Simulation summary

| formula | symmetry | functional | cell volume [Å³] | number of atoms in the cell |
|---|---|---|---|---|
| FeKCl4 | I4_1/a | r2SCAN+rVV10 | 664.6 | 24 |